We ran PBEsol+D3(BJ) on Ca4TeSIBr [P2/m] (remark: doubtful: it includes the strain energy of another functional's geometry) and found that its mixing enthalpy with respect to P2/m Ca₄TeSI₂ and P2/m Ca₄TeSBr₂ is 24.90 meV/atom.